1. Ba$_{4}$Pt$_{3}$Ge [Pmm2]: DFT-r2SCAN unscreened Drude plasma energy 2.24 eV, lowest principal unscreened plasma frequency 1.13 eV, lowest bulk plasmon energy 8.74 eV, solar absorptance of an opaque sample 57 %, daylight transmission at 10 nm thickness 36 %, spectral extent of optical hyperbolicity 0.00 eV
2. Zr$_{4}$SnC$_{2}$S [P$\bar{6}$m2]: DFT-r2SCAN unscreened Drude plasma energy 3.55 eV, lowest principal unscreened plasma frequency 2.12 eV, lowest bulk plasmon energy 19.06 eV, −ε′/ε″ (633 nm) 0.06, solar absorptance of an opaque sample 46 %, daylight transmission at 10 nm thickness 32 %
3. LaCoRuSi$_{2}$ [I$\bar{4}$m2]: DFT-r2SCAN unscreened Drude plasma energy 3.88 eV, lowest principal unscreened plasma frequency 3.07 eV, lowest bulk plasmon energy 15.61 eV, solar absorptance of an opaque sample 49 %, daylight transmission at 10 nm thickness 31 %, spectral extent of optical hyperbolicity 0.00 eV
4. La$_{2}$Au$_{4}$Zn$_{3}$In [P$\bar{4}$m2]: DFT-r2SCAN unscreened Drude plasma energy 4.35 eV, lowest principal unscreened plasma frequency 3.34 eV, lowest bulk plasmon energy 11.04 eV, −ε′/ε″ (633 nm) 0.79, solar absorptance of an opaque sample 33 %, daylight transmission at 10 nm thickness 37 %
5. In$_{3}$Ga$_{2}$Bi$_{4}$ [C2/m]: r²SCAN+rVV10 unscreened Drude plasma energy 4.95 eV, lowest principal unscreened plasma frequency 4.19 eV, lowest bulk plasmon energy 13.21 eV, −ε′/ε″ (633 nm) 0.62, solar absorptance of an opaque sample 25 %, daylight transmission at 10 nm thickness 12 %
6. PdPtZn$_{6}$ [Fmmm]: DFT-r2SCAN unscreened Drude plasma energy 7.46 eV, lowest principal unscreened plasma frequency 6.55 eV, lowest bulk plasmon energy 13.46 eV, −ε′/ε″ (633 nm) 1.2, solar absorptance of an opaque sample 24 %, daylight transmission at 10 nm thickness 27 %
7. TiRh$_{5}$Zn$_{2}$ [I4/mmm]: DFT-r2SCAN unscreened Drude plasma energy 4.04 eV, lowest principal unscreened plasma frequency 3.60 eV, lowest bulk plasmon energy 21.52 eV, −ε′/ε″ (633 nm) 0.10, solar absorptance of an opaque sample 33 %, daylight transmission at 10 nm thickness 10 %
8. Ni$_{6}$IrPd [P4/mmm]: DFT-r2SCAN unscreened Drude plasma energy 5.84 eV, lowest principal unscreened plasma frequency 5.50 eV, −ε′/ε″ (633 nm) 0.58, solar absorptance of an opaque sample 27 %, daylight transmission at 10 nm thickness 17 %, spectral extent of optical hyperbolicity 0.00 eV